Calculated properties

Task: estimate the r²SCAN result for tetragonal Ti<sub>2</sub>Fe<sub>2</sub>Co<sub>2</sub>InGa in P-4m2.
Answer: reflectance at a wavelength of 450 nm 54 %, reflectance at a wavelength of 550 nm 48 %, reflectance at a wavelength of 633 nm 45 % and reflectance at a wavelength of 650 nm 45 %

Q: What does r²SCAN give for monoclinic YIn<sub>2</sub>AlN<sub>4</sub> in Pm?
A: The crystal density is 5.672 g cm⁻³, the mean nearest-neighbour distance is 2.042 angstrom, the unit-cell parameter a is 5.458 angstrom, the unit-cell parameter b is 3.483 angstrom, the unit-cell parameter c is 6.184 angstrom and the interaxial angle β in the conventional cell is 90.61 deg.

Q: What does r²SCAN give for CaGe in Cmcm?
A: The 3d-projected local density of states at the Fermi level per eV per calcium atom is 0.39, the 4s-projected local density of states at the Fermi level per eV per germanium atom is 0.029 and the 4p-projected local density of states at the Fermi level per eV per germanium atom is 0.28.

Task: estimate the GGA-PBEsol result for a (110) slab of cubic TiNb in Pm-3m (thickness t = 13.7 Å).
Answer: density of states N(E) averaged over approximately E<sub>F</sub> ± 0.2 eV 1.715 states/eV per atom

Task: estimate the r²SCAN result for orthorhombic BaNi<sub>5</sub>Sb<sub>2</sub> in Immm.
Answer: crystal density 8.05 g cm⁻³

Q: What does r²SCAN give for AlZr4Se8 in F-43m (remark: metallic, and in good metals electrons carry most of the heat)?
A: The Pugh ratio (K/G) is 2.24, the longitudinal wave velocity is 4.27 km s⁻¹, the v<sub>t</sub> is 2.26 km s⁻¹, the Debye velocity is 2.53 km s⁻¹, the Debye temperature θ<sub>D</sub> is 259 K and the κ<sub>L</sub>,min is 0.58 W/(m K).

Task: estimate the r²SCAN result for rhombohedral Ni<sub>2</sub>IrSn<sub>4</sub> in R-3m.
Answer: mean Bader effective charge Q<sub>B</sub> of Ni -0.41 e, mean Bader effective charge Q<sub>B</sub> of Ir -1.09 e and mean Bader effective charge Q<sub>B</sub> of Sn 0.48 e

Task: estimate the r²SCAN with HSE06 band edges result for Ti<sub>Ta</sub> in monoclinic SrLaMgTaO<sub>6</sub> in Pc (optimal growth conditions for forming the defect).
Answer: ΔH<sub>f</sub> (E<sub>F</sub> = E<sub>VBM</sub> + E<sub>g</sub>/2) -0.45 eV

Task: estimate the r²SCAN result for trigonal SrCrIrO<sub>6</sub> in P312.
Answer: E<sub>form</sub> -1.82 eV per atom

Task: estimate the MACE-MPA-0 (machine-learned potential) result for trigonal Sn<sub>6</sub>STe<sub>5</sub> in P-3m1 (remark: without LO-TO splitting).
Answer: maximum zone-center phonon frequency (no LO-TO splitting) 178 cm⁻¹

Q: What does an optimally tuned hybrid (PBE-based) give for trigonal BaTa<sub>2</sub>O<sub>6</sub> in P-31m?
A: The tuned amount of Fock exchange in the short range is 25.4 % and the Wannier spread Ω of the orbital used for tuning is 1.16 Å².

Q: What does rVV10 give for V3S2 in I4/mmm?
A: The lowest zone-centre optic mode frequency (negative when imaginary) is 82.87 cm⁻¹.

Task: estimate the r²SCAN+rVV10 result for tetragonal Ba<sub>2</sub>CaWO<sub>6</sub> (112) on a cubic La<sub>2</sub>O<sub>3</sub> (110) substrate.
Answer: work of separation per unit area 1.34 J m-2, minimum atom–atom distance between film and substrate 2.27 angstrom and interface dipole 0.794 eV

Q: What does r²SCAN+SOC give for KNaCd2Bi2 in P4mm?
A: The E<sub>form</sub> is -0.36 eV per atom.

Q: What does r²SCAN with HSE06 band edges give for Cr<sub>Sn</sub> in monoclinic Sn(SO<sub>3</sub>)<sub>2</sub> in P2<sub>1</sub>/c (remark: further charges may be stable)?
A: The FWHM at 300 K of the luminescence from electron capture by a centre of charge 0 is 0.63 eV.

Task: estimate the PET-OMAD-S+D3(BJ) (machine-learned potential) result for monoclinic SnGeSSe<sub>3</sub> in Pm.
Answer: E<sub>form</sub> -0.31 eV per atom